Simulation summary

| compound | space group | theory | result |
|---|---|---|---|
| beryllium | P6_3/mmc | rev-vdW-DF2 | conventional cell volume (2 atoms) 15.87 Å³ |
| CuPt-type PdAg | - | r2SCAN | conventional cell volume (hexagonal axes) 95.70 Å³; number of formula units Z 3; volume per atom 15.95 Å³ |